At the r2SCAN meta-GGA level, recoil-free γ-ray resonance absorption by europium-151 in SrEuCu₂Sn₄ in Amm2, orthorhombic shows a chemical isomer shift of europium with respect to EuF₃ of -11.2 mm/s, a Mössbauer quadrupole coupling of europium of 5.02 mm/s, an EFG tensor eigenvalue V_zz for Eu of 3.99 ×10²¹ V/m² and a Eu quadrupolar asymmetry parameter η_Q of 0.76.